Simulation summary

Crystal	Space group	Theory	Plasma frequency [eV]	Rms Fermi velocity [×10⁵ m/s]	Resistivity times mean free path [×10⁻¹⁶ Ω m²]	Lowest plasma frequency [eV]	Highest plasma frequency [eV]	Resistivity times mean free path along best axis [×10⁻¹⁶ Ω m²]
Zr4Ru3Ir	Pmmm	r2SCAN	4.55	5.43	14.3	4.13	4.87	11.9
Au2 Ba1 Zn9	#141	r2SCAN	3.63	5.31	22.6	2.71	4.01	19.6
Bi1 Ca6 In5	#65	r2SCAN	3.92	7.50	25.4	3.52	4.52	20.0
Hf3 Pd12 Y1	#123	r2SCAN	3.07	8.10	44.2	2.65	3.25	38.7
Mo2 Pt1 Ti3	#123	r2SCAN	4.90	3.89	8.67	4.02	5.28	7.39
Ru4 Sc1 Sn3	#139	r2SCAN	4.08	7.46	22.3	3.62	4.29	20.2
ThPt	Cmcm	r2SCAN	5.05	6.23	12.8	4.64	5.28	11.8
Co1 Ga1 Y2	#11	r2SCAN	1.89	2.06	31.2	1.29	2.52	19.0
Cu1 N2 S1 Ti4	#187	r2SCAN	3.27	2.88	14.6	2.60	3.56	12.6
Zr3Pd2Al4	C2/m	r2SCAN	2.96	3.01	18.1	2.53	3.53	12.9
Nb1 Ni1 Zn1	#51	r2SCAN	4.17	4.61	14.2	1.81	6.20	7.02
Ir5 W1 Zr6	#71	r2SCAN	4.22	3.74	11.7	3.91	4.67	10.3